Experimental results

As measured, UMn2 (fcc, Fd-3m, 24 atoms per cell) is found to have a unit cell volume of 365.3 Å³.